Computed values

Crystal & Space group & Theory & Result & experiment \\
\hline
cubic AuV$_3$C & Pm$\bar{3}$m, No. 221 & r2SCAN with spin–orbit coupling & magnetocrystalline anisotropy energy per unit volume 0.67 MJ/m³; magnetocrystalline anisotropy (MCA) 0.091 meV per magnetic atom & - \\
SrMnOSe & P21/m & r2SCAN with spin–orbit coupling & magnetocrystalline anisotropy energy per unit volume 0.19 MJ/m³; magnetocrystalline anisotropy (MCA) 0.10 meV per magnetic atom & - \\
tetragonal Zn$_2$MnRa$_2$As$_2$O$_2$ & I4/mmm, No. 139 & r2SCAN with spin–orbit coupling & magnetocrystalline anisotropy energy per unit volume -0.11 MJ/m³; magnetocrystalline anisotropy (MCA) -0.13 meV per magnetic atom & - \\
orthorhombic VAsTe & Immm, No. 71 & r2SCAN with spin–orbit coupling & magnetocrystalline anisotropy energy per unit volume 0.81 MJ/m³; magnetocrystalline anisotropy (MCA) 0.30 meV per magnetic atom & - \\
rhombohedral Co$_9$Zr$_2$Y & R3m, No. 160 & r2SCAN with spin–orbit coupling & magnetocrystalline anisotropy energy per unit volume 1.64 MJ/m³; magnetocrystalline anisotropy (MCA) 0.19 meV per magnetic atom; μ₀H_a 5.1 T; hardness parameter κ 1.79; theoretical maximum energy product 127 kJ/m³; spin contribution to the magnetization 0.80 T & - \\
MgMn2(PO4)2 & Amm2 & r2SCAN with spin–orbit coupling & magnetocrystalline anisotropy energy per unit volume 0.046 MJ/m³; magnetocrystalline anisotropy (MCA) 0.021 meV per magnetic atom & - \\
Zn2FeRh3O8 & R-3m & r2SCAN with spin–orbit coupling & magnetocrystalline anisotropy energy per unit volume 0.33 MJ/m³; magnetocrystalline anisotropy (MCA) 0.31 meV per magnetic atom & - \\
monoclinic RhCr$_2$Ag$_2$S$_6$ & C2/m, No. 12 & r2SCAN with spin–orbit coupling & magnetocrystalline anisotropy energy per unit volume 0.23 MJ/m³; magnetocrystalline anisotropy (MCA) 0.16 meV per magnetic atom; hardness parameter κ 2.04; theoretical maximum energy product 14 kJ/m³; spin contribution to the magnetization 0.26 T & - \\
trigonal MnMgTeO$_6$ & P$\bar{3}$1c, No. 163 & r2SCAN with spin–orbit coupling & magnetocrystalline anisotropy energy per unit volume 0.18 MJ/m³; magnetocrystalline anisotropy (MCA) 0.11 meV per magnetic atom & - \\
FeRu3Ir4 & C2/m & r2SCAN with spin–orbit coupling & magnetocrystalline anisotropy energy per unit volume 1.25 MJ/m³; magnetocrystalline anisotropy (MCA) 0.86 meV per magnetic atom & - \\
monoclinic MnGeSe$_3$ & P2$_1$/m, No. 11 & r2SCAN with spin–orbit coupling & magnetocrystalline anisotropy energy per unit volume 0.58 MJ/m³; hardness parameter κ 2.39; theoretical maximum energy product 25 kJ/m³; spin contribution to the magnetization 0.36 T & - \\
Ag2MnSnTe4 & I-42m & r2SCAN with spin–orbit coupling & magnetocrystalline anisotropy energy per unit volume 0.057 MJ/m³; magnetocrystalline anisotropy (MCA) 0.092 meV per magnetic atom & - \\
NbMnCaSrO6 & I-4m2 & r2SCAN with spin–orbit coupling & magnetocrystalline anisotropy energy per unit volume 1.19 MJ/m³; magnetocrystalline anisotropy (MCA) 0.92 meV per magnetic atom & - \\
VPt2Au & P4/mmm & r2SCAN with spin–orbit coupling & magnetocrystalline anisotropy energy per unit volume 2.72 MJ/m³; magnetocrystalline anisotropy (MCA) 1.0 meV per magnetic atom & - \\
ilmenite-type MnGeO3 & R-3 & r2SCAN with spin–orbit coupling & magnetocrystalline anisotropy energy per unit volume 0.083 MJ/m³; magnetocrystalline anisotropy (MCA) 0.027 meV per magnetic atom & MnGeO3 (orthopyroxene (enstatite type), Pbca): magnetic anisotropy constant 0.0043 MJ/m³ (K1 within the (100) plane, antiferromagnetic state) \\
orthorhombic Mn$_3$Rb$_2$Se$_4$ & Ibam, No. 72 & r2SCAN with spin–orbit coupling & magnetocrystalline anisotropy energy per unit volume 0.21 MJ/m³; magnetocrystalline anisotropy (MCA) 0.11 meV per magnetic atom & - \\